First-principles data

AsF10HPb2 (P-1)
functional: r²SCAN+rVV10
conduction-band effective mass: 2.60 mₑ

Mn3NiO12Y4 (P-1)
functional: r²SCAN+U
shortest Mn–O distance: 1.90 Å
shortest Ni–O distance: 2.02 Å
shortest Y–O distance: 2.23 Å

NiPt2Zn (Cmmm)
functional: r²SCAN
average interband ε₂ between 800 and 2500 nm: 38

HfZn2 on a silicon(110) substrate
functional: r²SCAN
specific interfacial energy: 0.50 J m⁻²

MnCoIrGa (F-43m)
functional: r²SCAN
maximum spin moment within an atomic sphere: 3.57 Bohr magnetons

IrSc3Si3 (C2/m)
functional: r²SCAN
unscreened intraband plasma energy: 2.41 eV
unscreened plasma energy (minimum over polarisation directions): 2.29 eV
ħω of the lowest plasmon: 17.57 eV
total solar absorptance of an opaque surface: 51 %
T_lum (film thickness 10 nm): 31 %
width of the photon-energy range with hyperbolic dispersion: 0.00 eV

CuLa6Se5 (010) surface (C2/m), thickness t = 19.1 Å
functional: GGA-PBEsol
surface energy σ: 0.97 J m⁻²

double perovskite AlCa2O6Ta
functional: r²SCAN
E(VB) − E(VB−1): 0.00 eV

Ge3Pb3S2Se4 (P-3m1)
functional: HSE
computed direct band gap: 0.456 eV
reciprocal of the direction-averaged inverse hole effective mass: 0.097 mₑ

YRuGeH (P4/nmm)
functional: r²SCAN
ΔE_f: -0.73 eV per atom

ordered TlAlW1.5Mo0.5O8 (P3m1)
functional: HSE
computed VBM–CBM gap: 5.18 eV

Pd9Sn2Zr (P4/mmm)
functional: r²SCAN
real relative permittivity (n² − k²) at 633 nm: 0.81
imaginary relative permittivity (2nk) at 633 nm: 31

Ga9Ru5Sr2 (I4/mmm)
functional: r²SCAN
ε_2 at 0.5 eV excluding the intraband (Drude) term: 30
ε_2 at 0.75 eV excluding the intraband (Drude) term: 29
ε_2 at 1 eV excluding the intraband (Drude) term: 23
ε_2 at 1.25 eV excluding the intraband (Drude) term: 22
ε_2 at 1.5 eV excluding the intraband (Drude) term: 24
ε_2 at 2 eV excluding the intraband (Drude) term: 21

Ba4LaBiSe4 (I4/m)
functional: r²SCAN
average volume per atom: 36.9 A^3/atom

queitite (O15Pb4SSi3Zn2)
functional: r²SCAN
V_zz at the S nucleus: -1.39 ×10²¹ V/m²
EFG asymmetry parameter η at the S site: 0.45
S quadrupolar coupling magnitude: 2.33 MHz
highest pure quadrupole resonance frequency of sulfur: 1.20 MHz

Ba2In5Mg3 (P-4m2)
functional: r²SCAN
plasma frequency: 4.12 eV
√⟨v_F²⟩: 6.84 ×10⁵ m/s
electrical resistivity times electron MFP: 21.4 ×10⁻¹⁶ Ω m²
smallest intraband plasma frequency: 2.78 eV
plasma frequency along the direction where it is highest: 4.65 eV
product of resistivity and electron mean free path along the most favourable axis: 17.1 ×10⁻¹⁶ Ω m²

PbReO4F (C2/m)
functional: r²SCAN+rVV10
energy above the ground-state hull: 66 meV atom⁻¹
cohesive energy E_c: 5.21 eV per atom
calculated density: 5.84 g cm⁻³
formation energy E_f calculated with spin–orbit coupling (SOC): -1.806 eV per atom

DyO8Rb3V2 (P-3m1)
functional: HSE
remark: 4f levels left out
computed direct band gap: 5.10 eV

HoRh(110) grown on ruthenium(10-11), fit 3
functional: r²SCAN+rVV10
work of separation: 4.14 J m⁻²
shortest film–substrate distance: 2.56 Å
work function of HoRh minus that of Ru: -1.24 eV

Tl3BiO3 (P21/m)
functional: r²SCAN+rVV10
1L electron affinity: 3.25 eV
layer thickness z_max − z_min from atomic coordinates: 7.42 Å
strain ε of the layer when freed from the bulk: 0.0 %
basal spacing of the crystal: 9.78 Å
shortest interatomic distance between layers: 3.42 Å

As2MgNiO6 (P1)
functional: r²SCAN+U
modulus of rigidity: 48 GPa
tensile modulus: 123 GPa

zinc-blende BP (F-43m), interstitial P
functional: r²SCAN with HSE06 band edges
zero-phonon energy for hole capture at a centre of charge -1: 1.24 eV
free-to-bound emission linewidth at 300 K (hole capture in charge state -1): 0.36 eV

WC-type CMo
functional: OFR2
computed VBM–CBM gap: 0.00 eV
measured: CMo (NaCl type, Fm-3m): band gap = 0 eV (a metal, no gap)

ordered Rb0.5K0.5MgH3 (P4/mmm)
functional: r²SCAN
energy above the ground-state hull: 5 meV atom⁻¹
cohesive energy E_c: 2.25 eV per atom
calculated density: 2.25 g cm⁻³

Pr3Au3Bi4 (I-43d), neutral Au vacancy, Au-rich
functional: r²SCAN+rVV10
formation energy without structural relaxation: 1.27 eV

Co8Si7W8 (Pm), ISPIN = 1
functional: r²SCAN
calculated density: 12.31 g cm⁻³
cohesive energy E_c: 6.03 eV per atom
D(E_F): 0.541 per eV per atom

BiNbO4 (Pnna), interstitial Ag
functional: r²SCAN, against HSE06's band edges
donor CTL below the CB minimum: 1.04 eV
acceptor level above the VBM: 3.31 eV
deepest defect level measured from the nearest band edge: 1.57 eV

ordered RbI1.75Cl0.25 (Amm2)
functional: GGA-PBEsol
average volume per atom: 46.7 A^3/atom

Sr2LaGe6 (P6/mmm)
functional: r²SCAN
plasma frequency: 4.48 eV
√⟨v_F²⟩: 7.20 ×10⁵ m/s
electrical resistivity times electron MFP: 18.4 ×10⁻¹⁶ Ω m²
smallest intraband plasma frequency: 3.53 eV
plasma frequency along the direction where it is highest: 4.89 eV
product of resistivity and electron mean free path along the most favourable axis: 16.1 ×10⁻¹⁶ Ω m²

GaSb0.5As0.5/Ga0.5In0.5As heterojunction on a (001) GaSb0.5As0.5 substrate
functional: HSE06 + spin-orbit coupling
conduction band offset E_c(Ga0.5In0.5As) − E_c(GaSb0.5As0.5): -0.453 eV
valence band offset E_v(GaSb0.5As0.5) − E_v(Ga0.5In0.5As): 0.360 eV
computed band gap of GaSb0.5As0.5: 0.754 eV
computed band gap of Ga0.5In0.5As: 0.661 eV

Se4TaTe2Zr2 (P3m1)
functional: BEEF-vdW
average volume per atom: 27.8 A^3/atom

Fe6NiPt5 (Immm)
functional: r²SCAN
3d-projected local density of states at the Fermi level per eV per iron atom: 0.76
3d-projected local density of states at the Fermi level per eV per nickel atom: 0.38
5d-projected local density of states at the Fermi level per eV per platinum atom: 0.23